First-principles data

Crystal	Space group	System	Functional	Result
Ni$_3$InGa$_2$	P6/mmm, no. 191	spin-orbit: if heavy	DFT-r2SCAN	ρ$_{ph}$(300 K) along the most conductive axis 3.74 uOhm cm; maximum-to-minimum directional resistivity ratio 7.40; r2SCAN Ziman electron-phonon resistivity at 77 K, SOC-corrected where applicable 1.40 uOhm cm; (1/ρ)(dρ/dT) of the phonon-limited resistivity at room temperature in r2SCAN with any SOC correction 0.361 % per K; Drude relaxation time at room temperature (r2SCAN, with any spin-orbit correction) 18.3 fs; Drude plasma energy at the r2SCAN level, with any correction for the spin-orbit interaction 5.51 eV
L12 MnNi$_3$	Pm$\bar{3}$m, no. 221	-	DFT-PBEsol	ρ$_{ph}$(300 K) along the most conductive axis 5.82 uOhm cm; mean spin polarisation of the phonon-limited current 62 %; magnitude of the average transport spin polarization (electron–phonon scattering only) 62 %; phonon-limited current spin polarization P, maximized over direction 62 %